rhombohedral CaZn$_9$In$_2$ (R-3m, No. 166); r²SCAN; nearest neighbours (Zn–Zn) 2.57 Å; nearest neighbours (Zn–In) 3.01 Å; nearest neighbours (Ca–Zn) 3.10 Å
orthorhombic Sc$_3$InS (Pnma, No. 62); r²SCAN; bulk modulus 79 GPa
monoclinic AgGa$_4$Al (C2/c, No. 15); r²SCAN; nearest neighbours (Ga–Ga) 2.67 Å; nearest neighbours (Ga–Al) 2.70 Å; nearest neighbours (Ag–Al) 2.72 Å
monoclinic FeCrV$_4$O$_{12}$ (C2, No. 5); r²SCAN+U; mean phonon frequency (Fe) 229 cm-1; mean phonon frequency (Cr) 305 cm-1; mean phonon frequency (V) 369 cm-1; mean phonon frequency (O) 439 cm-1
Co5ZnGeSi (Pmmn); r²SCAN; largest atomic moment 2.01 μB; magnetisation 0.77 T; size of the spin polarisation at Fermi level 17 %; lead of parallel spins over the best other order 10 meV per magnetic atom
rhombohedral ScCuTe$_2$ (R-3m, No. 166); GGA-PBEsol; formation energy -0.6 eV per atom
hexagonal Zr$_3$Os$_3$SiP$_2$ (P-62m, No. 189); r²SCAN; shear modulus 119 GPa; Young's modulus 307 GPa
monoclinic HoTaO$_4$ (holmium tantalate) (C2/c, No. 15), interstitial Ta, defect formation energy minimized over growth conditions; r²SCAN with HSE06 band edges; formation energy with Fermi level at valence band top (charge -1) 9.71 eV
orthorhombic Mg$_2$VN$_3$ (Cmc2$_1$, No. 36), S substituting for N, crystallographic site 8b, atomic coordinates (0.15, 0.18, 0.58); r²SCAN with HSE06 band edges (remark: further charges may be stable); zero phonon line (hole capture at charge 0) 2.27 eV; relaxation energy (hole capture at charge 0) 0.41 eV; mean phonon energy (hole capture at charge 0) 88 meV; lower bound on the Huang Rhys factor (hole capture at charge 0) 4.6; emission peak if radiative (hole capture at charge 0) 1.86 eV
cubic NbRh$_3$(100)/cubic Ge(100) interface; r²SCAN+rVV10 with HSE06 band edges (remark: this method failed a lab check: a barrier's change between two metals on one substrate); electron barrier 0.546 eV; hole barrier 0.125 eV
In/Cd$_2$SeTe(110) contact; r²SCAN with HSE06 band edges (remark: this method failed a lab check: a barrier's change between two contacts on one III–V crystal; this method failed a lab check: a barrier's change between two nitrides or other such compounds on Si or Ge); electron barrier -0.104 eV; hole barrier 1.20 eV
orthorhombic Rb$_2$Co$_3$S$_4$ (Ibam, No. 72); r²SCAN; bulk over shear modulus 1.79; longitudinal sound speed 3.91 km/s; transverse sound speed 2.21 km/s; mean sound speed 2.46 km/s; Debye temperature 258 K; minimum lattice thermal conductivity 0.58 W/(m K)
hexagonal BaMgPH (P6$_3$mc, No. 186), under biaxial strain of -2% in the (0001) plane; PBEsol+D3(BJ)+SOC; lowest optical phonon at the zone centre (negative if imaginary) 70.45 cm⁻¹
monoclinic Au$_2$InSn$_2$ (P2$_1$/m, No. 11); r²SCAN; bulk modulus 64 GPa
monoclinic Cs$_2$UCd$_2$As$_4$ (C2/m, No. 12); r²SCAN+rVV10; theoretical least direct gap 0.26 eV; theoretical band gap with spin-orbit coupling 0.15 eV
LaMnCoC2 (I-4m2); r²SCAN; interband ε2 (3 eV) 11; interband ε2 (5 eV) 9.4
CdZnSnO4 (Pmma); GGA-PBEsol; bulk modulus 146 GPa
monoclinic Bi$_3$S$_4$Cl (C2/m, No. 12); r²SCAN+rVV10 shifted to the HSE06 gap; refractive index at 589 nm (at 31° from a) 4.06; refractive index at 589 nm (at 54° from c) 4.12; refractive index at 589 nm (along b) 4.74
Ba5As2OS (Cmc21), electrons; r²SCAN with spin–orbit coupling (remark: The undoped crystal's own electrons and holes change the coefficient by 10 μV/K or more up to 10¹⁸ per cm³ at 900 K, and the second set's often at heavier doping and lower temperature too. Those values hang on the gap, and on giving electrons and holes the same relaxation time. r2SCAN usually makes a gap too narrow. HSE06 gives these bands a gap of 1.12 eV); highest power factor over relaxation time (300 K) 4.2 ×10¹⁰ W/(m K² s); highest power factor over relaxation time (600 K) 10 ×10¹⁰ W/(m K² s); highest power factor over relaxation time (900 K) 15 ×10¹⁰ W/(m K² s)
alpha-cobalt metavanadate (C2/m, No. 12), at a temperature of 300 K; r²SCAN+U; median free path (heat carriers) 7.1 nm; median speed (heat carriers) 3.3 km/s; median lifetime (heat carriers) 2.3 ps
monoclinic LiWMoO$_3$(PO$_4$)$_2$ (Cm, No. 8); r²SCAN+U; energy above hull 0.0 meV/atom; density 4.41 g/cm³
orthorhombic YSn$_2$ (Cmcm, No. 63); r²SCAN; net magnetic moment 0.0 μB per atom
monoclinic K$_3$TlCu$_2$F$_9$ (C2, No. 5); r²SCAN+U; net magnetic moment 0.0 μB per atom
orthorhombic K$_2$SnTe$_3$ (Cmce, No. 64); HSE06; formation energy -0.8 eV per atom